Computed values

formula	symmetry	method	result
Al2IrNiCo2Fe2	No. 115	r2SCAN meta-GGA	interband ε2 (0.5 eV) 51; interband ε2 (0.75 eV) 26; interband ε2 (1 eV) 15; interband ε2 (1.25 eV) 11; interband ε2 (1.5 eV) 12; interband ε2 (2 eV) 24
CuPtRh2	No. 119	r2SCAN meta-GGA	interband ε2 (3 eV) 14; interband ε2 (5 eV) 5.1
ZnZr5Si3	No. 193	r2SCAN meta-GGA	interband ε2 (0.5 eV) 57; interband ε2 (0.75 eV) 28; interband ε2 (1 eV) 23; interband ε2 (1.25 eV) 23; interband ε2 (1.5 eV) 20; interband ε2 (2 eV) 18
Pt4HfCa2Ge3	No. 115	r2SCAN meta-GGA	interband ε2 (3 eV) 11; interband ε2 (5 eV) 8.2
InMoSc2C	No. 123	r2SCAN meta-GGA	interband ε2 (0.5 eV) 28; interband ε2 (0.75 eV) 35; interband ε2 (1 eV) 22; interband ε2 (1.25 eV) 18; interband ε2 (1.5 eV) 23; interband ε2 (2 eV) 18
AlTi4N2	No. 63	r2SCAN meta-GGA	interband ε2 (0.5 eV) 50; interband ε2 (0.75 eV) 40; interband ε2 (1 eV) 35; interband ε2 (1.25 eV) 29; interband ε2 (1.5 eV) 22; interband ε2 (2 eV) 19
AuMo5Ta6	No. 71	r2SCAN meta-GGA	interband ε2 (3 eV) 19; interband ε2 (5 eV) 16
GaRu3Hf2	No. 123	r2SCAN meta-GGA	interband ε2 (3 eV) 19; interband ε2 (5 eV) 12